Computed values

Q: What does r2SCAN+U give for NiLa2Ba2Te2O12 in R-3?
A: The centroid of the Ba-projected phonon DOS is 101 1/cm, the centroid of the La-projected phonon DOS is 132 1/cm, the centroid of the Ni-projected phonon DOS is 207 1/cm, the centroid of the Te-projected phonon DOS is 260 1/cm and the centroid of the O-projected phonon DOS is 414 1/cm.

Q: What does r2SCAN+rVV10 give for C16H18Cs2N4O12V2 in P-1?
A: The centroid of the Cs-projected phonon DOS is 60 1/cm, the centroid of the V-projected phonon DOS is 387 1/cm, the centroid of the C-projected phonon DOS is 877 1/cm, the centroid of the O-projected phonon DOS is 425 1/cm, the centroid of the N-projected phonon DOS is 722 1/cm and the centroid of the H-projected phonon DOS is 1668 1/cm.

Task: estimate the r2SCAN+rVV10 result for K6IBr5 in C2/m.
Answer: centroid of the K-projected phonon DOS 112 1/cm, centroid of the I-projected phonon DOS 64 1/cm and centroid of the Br-projected phonon DOS 75 1/cm

Q: What does r2SCAN give for Hf3GeO8 in I-42m?
A: The centroid of the Hf-projected phonon DOS is 159 1/cm, the centroid of the Ge-projected phonon DOS is 297 1/cm and the centroid of the O-projected phonon DOS is 483 1/cm.

Q: What does r2SCAN+U give for MoVF6 in R-3?
A: The centroid of the V-projected phonon DOS is 326 1/cm, the centroid of the Mo-projected phonon DOS is 231 1/cm and the centroid of the F-projected phonon DOS is 306 1/cm.

Task: estimate the r2SCAN result for Sn3CuZr5 in P63/mcm.
Answer: centroid of the Zr-projected phonon DOS 150 1/cm, centroid of the Cu-projected phonon DOS 122 1/cm and centroid of the Sn-projected phonon DOS 133 1/cm

Q: What does r2SCAN give for Co20V3B6 in Fm-3m?
A: The centroid of the V-projected phonon DOS is 198 1/cm, the centroid of the Co-projected phonon DOS is 231 1/cm and the centroid of the B-projected phonon DOS is 523 1/cm.

Q: What does r2SCAN give for ZnMgGeO4 in P4122?
A: The centroid of the Mg-projected phonon DOS is 359 1/cm, the centroid of the Zn-projected phonon DOS is 190 1/cm, the centroid of the Ge-projected phonon DOS is 285 1/cm and the centroid of the O-projected phonon DOS is 495 1/cm.

Task: estimate the r2SCAN result for CuCa2O2F2 in I4/mmm.
Answer: centroid of the Ca-projected phonon DOS 220 1/cm, centroid of the Cu-projected phonon DOS 229 1/cm, centroid of the O-projected phonon DOS 372 1/cm and centroid of the F-projected phonon DOS 270 1/cm

Q: What does r2SCAN+rVV10 give for MgTe in F-43m?
A: The centroid of the Mg-projected phonon DOS is 227 1/cm and the centroid of the Te-projected phonon DOS is 93 1/cm.

Task: estimate the r2SCAN result for Pr4Na2O2Cl9 in P21/m.
Answer: centroid of the Na-projected phonon DOS 132 1/cm, centroid of the Pr-projected phonon DOS 122 1/cm, centroid of the O-projected phonon DOS 396 1/cm and centroid of the Cl-projected phonon DOS 151 1/cm

Task: estimate the r2SCAN+rVV10 result for MgKSb in P4/nmm.
Answer: centroid of the K-projected phonon DOS 106 1/cm, centroid of the Mg-projected phonon DOS 212 1/cm and centroid of the Sb-projected phonon DOS 98 1/cm

Q: What does r2SCAN+rVV10 give for strontium bromide in Pnma?
A: The centroid of the Sr-projected phonon DOS is 110 1/cm and the centroid of the Br-projected phonon DOS is 96 1/cm.

Task: estimate the r2SCAN+U result for LaFeTeO6 in P-31c.
Answer: centroid of the La-projected phonon DOS 116 1/cm, centroid of the Fe-projected phonon DOS 257 1/cm, centroid of the Te-projected phonon DOS 256 1/cm and centroid of the O-projected phonon DOS 440 1/cm

Q: What does r2SCAN+U give for ZnCoTi(PO4)3 in R3c?
A: The centroid of the Zn-projected phonon DOS is 131 1/cm, the centroid of the Co-projected phonon DOS is 241 1/cm, the centroid of the Ti-projected phonon DOS is 335 1/cm, the centroid of the P-projected phonon DOS is 635 1/cm and the centroid of the O-projected phonon DOS is 504 1/cm.

Task: estimate the r2SCAN result for CdCu2 Laves phase in P63/mmc.
Answer: centroid of the Cu-projected phonon DOS 153 1/cm and centroid of the Cd-projected phonon DOS 98 1/cm